First-principles data

* Al2BP2As (I-4m2): r²SCAN lowest optical phonon at the zone centre (negative if imaginary) 108.2 cm⁻¹, mean lattice thermal conductivity at 300 K 30.16 W/(m K), lattice thermal conductivity across the c axis at 300 K 35.09 W/(m K), mean lattice thermal conductivity at 300 K with a single isotope of each element 30.32 W/(m K)
* CaTiSe3 (P63/mmc): r2SCAN+rVV10 unscreened plasma energy of free electrons 1.81 eV, least unscreened plasma energy over polarisations 1.61 eV, lowest plasmon 9.80 eV, sunlight absorbed by an opaque piece 64 %, daylight through a 10 nm film 52 %, width of hyperbolic range 0.00 eV